Crystal & Symmetry & Method & Result \\
\hline
Pd4Pt5Ag2 & No. 12 & r²SCAN & energy above the convex hull 59 meV/atom; cohesive energy 4.59 eV/atom; DOS at the Fermi level 1.13 per eV per atom; unenhanced Sommerfeld coefficient γ 29.3 mJ/(mol K²); calculated density 15.57 g/cc; formation energy E_f calculated with spin–orbit coupling (SOC) 0.004 eV/atom \\
Sc2Ga & P63/mmc & r²SCAN & energy above the convex hull 0.0 meV/atom; cohesive energy 4.17 eV/atom; DOS at the Fermi level 0.82 per eV per atom; unenhanced Sommerfeld coefficient γ 5.76 mJ/(mol K²); calculated density 4.35 g/cc \\
La5Ru2Bi & No. 140 & r²SCAN & energy above the convex hull 46 meV/atom; cohesive energy 4.86 eV/atom; DOS at the Fermi level 0.79 per eV per atom; unenhanced Sommerfeld coefficient γ 14.80 mJ/(mol K²); calculated density 7.58 g/cc; formation energy E_f calculated with spin–orbit coupling (SOC) -0.534 eV/atom \\
RbReCl6 & No. 148 & r2SCAN+rVV10 & energy above the convex hull 9 meV/atom; cohesive energy 3.37 eV/atom; DOS at the Fermi level 0.42 per eV per atom; unenhanced Sommerfeld coefficient γ 7.92 mJ/(mol K²); calculated density 3.93 g/cc; formation energy E_f calculated with spin–orbit coupling (SOC) -1.284 eV/atom \\